Compound	Symmetry	Case	Method	Remark	Result	lab value
Hg2CdTe2S	No. 36	(310) face	r²SCAN+rVV10	-	surface energy 0.3 J/m²	-
Nb3B2 (100) contact on LaCuO2 (01-12)	-	-	r²SCAN+rVV10 with HSE06 band edges	this method failed a lab check: a barrier's change between two metals on one substrate	electron barrier 0.96 eV; hole barrier 2.86 eV	-
intermetallic MnPd5In4	No. 123	-	r2SCAN	-	bulk modulus 134 GPa	-
Mg3GeTe4	No. 121	-	r²SCAN+rVV10 and r²SCAN	-	strongest Raman line 58 cm-1; strongest Raman line percent of area 37; strongest Raman line efficiency 1500 ×10⁻⁹ per cm per sr; total Raman efficiency 4100 ×10⁻⁹ per cm per sr; mean electronic permittivity 6.54	-
intermetallic Ti2Zn3In3	No. 47	-	r2SCAN	-	interband ε2 (3 eV) 15; interband ε2 (5 eV) 14	-
amorphous SixTi1−xO2 (x = 0.7)/gallium nitride gate stack	-	-	dielectric-dependent PBE0	a learned potential made the glass	calculated insulator gap 7.212 eV	-
SrCaCr2O8 (strontium calcium chromium oxide)	No. 119	free carriers (electrons)	HSE06 with spin–orbit coupling	-	Seebeck coefficient at 900 K (doping 1e+18 per cm³) -681 μV/K; Seebeck coefficient at 900 K (doping 1e+19 per cm³) -483 μV/K; Seebeck coefficient at 900 K (doping 1e+20 per cm³) -288 μV/K; Seebeck coefficient at 900 K (doping 1e+21 per cm³) -118 μV/K	-
intermetallic SrLa2Ga3	No. 123	-	PBEsol	-	formation energy -0.5 eV per atom	-
intermetallic SrZnGa	No. 12	-	r2SCAN	-	elastic constant (C11) 74.9 GPa; elastic constant (C12) 27.7 GPa; elastic constant (C13) 16.9 GPa; elastic constant (C22) 101 GPa; elastic constant (C23) 27.1 GPa; elastic constant (C33) 78.7 GPa	-
LaYTl2Te4 (lanthanum yttrium thallium telluride)	No. 10	-	BEEF-vdW	-	volume 38 Å³ per atom	-
Ti3B4 (001)/sodium sulfide (110) stack	-	-	r²SCAN+rVV10	-	shortest distance across 2.52 Å; interface dipole 1.48 eV	-
fluorite-type SiO2	No. 225	-	LDA	-	formation energy -2.1 eV per atom	SiO2 (alpha quartz, P3121): formation enthalpy = -910.94 kJ/mol